First-principles data

tetragonal copper dialuminide (110) on a titanium dioxide (100) (P42/mnm) substrate
functional: r2SCAN+rVV10 with HSE06 band edges
remark: this method failed a lab check: a barrier's change between two metals on one substrate
barrier height ΦBn: 0.437 eV
barrier height ΦBp: 2.94 eV

hexagonal Ti2GaN(0001) on a monoclinic gallium(III) selenide (010) substrate
functional: r2SCAN+rVV10 with HSE06 band edges
remark: this method failed a lab check: a barrier's change between two metals on one substrate
barrier height ΦBn: 0.70 eV
barrier height ΦBp: 1.35 eV

cubic zirconium nitride (100) on a rhombohedral barium hexafluorogermanate (10-10) substrate
functional: r2SCAN+rVV10 with HSE06 band edges
remark: this method failed a lab check: a barrier's change between two metals on one substrate
barrier height ΦBn: 1.57 eV
barrier height ΦBp: 6.98 eV

hexagonal magnesium(10-10) on an orthorhombic Ge2ON2(010) substrate
functional: r2SCAN+rVV10 with HSE06 band edges
remark: this method failed a lab check: a barrier's change between two metals on one substrate
barrier height ΦBn: 1.32 eV
barrier height ΦBp: 3.14 eV

O-terminated diamond(111) covered by Ti3Ir
functional: r2SCAN with HSE06 band edges
remark: this method failed its lab check
barrier height ΦBn: 3.28 eV
barrier height ΦBp: 2.01 eV

silicon(100) covered by Y3Si5, with segregated Au
functional: r2SCAN with HSE06 band edges
remark: this method failed its lab check
barrier height ΦBn: 0.29 eV
barrier height ΦBp: 0.83 eV

P63/mmc Hf(10-10) on C2/c Y2GeO5(20-1)
functional: r2SCAN+rVV10 with HSE06 band edges
remark: this method failed a lab check: a barrier's change between two metals on one substrate
barrier height ΦBn: 1.18 eV
barrier height ΦBp: 4.69 eV

InGaAs2–amorphous Ta0.9Si0.1O2.45 interface
functional: r2SCAN with hybrid band edges
remark: a learned potential made the glass; this method failed its lab check
electron injection barrier: 1.94 eV
hole injection barrier: 3.328 eV

orthorhombic nickel monosilicide (001) on a monoclinic scandium tantalate (010) substrate
functional: r2SCAN+rVV10 with HSE06 band edges
remark: this method failed a lab check: a barrier's change between two metals on one substrate
barrier height ΦBn: 0.61 eV
barrier height ΦBp: 5.19 eV

Im-3m Mo(100) on Immm LiC(101)
functional: r2SCAN+rVV10 with HSE06 band edges
remark: this method failed a lab check: a barrier's change between two metals on one substrate
barrier height ΦBn: 0.41 eV
barrier height ΦBp: 4.23 eV

H_i at the NiSi(010)/Si(001) interface, 1.69 × 10¹⁴ atoms per square centimeter
functional: HSE06
remark: another sort of site lies lower; this method puts another site lower; an idealized interface; the same calculation in r2SCAN failed its lab check
n-type SBH: 0.54 eV
Schottky barrier height to p-type material, φBp: 0.61 eV

β-Ga2O3(100) covered by magnesium
functional: r2SCAN with HSE06 band edges
remark: this method failed its lab check
barrier height ΦBn: -0.04 eV
barrier height ΦBp: 4.23 eV

cubic gold(111) on a rhombohedral ZnPdF6(0001) substrate
functional: r2SCAN+rVV10 with HSE06 band edges
remark: this method failed a lab check: a barrier's change between two metals on one substrate
barrier height ΦBn: 0.785 eV
barrier height ΦBp: 3.12 eV

chromium(110) bonded to fluorite-structured calcium fluoride (110)
functional: r2SCAN+rVV10 with HSE06 band edges
barrier height ΦBn: 3.26 eV

cubic iron(110) on a tetragonal Ca2ZnN2(001) substrate
functional: r2SCAN+rVV10 with HSE06 band edges
remark: this method failed a lab check: a barrier's change between two metals on one substrate
barrier height ΦBn: 1.25 eV
barrier height ΦBp: 0.35 eV

Mo(110) on AlN(10−10) (wurtzite structure)
functional: r2SCAN+rVV10 with HSE06 band edges
barrier height ΦBn: 2.75 eV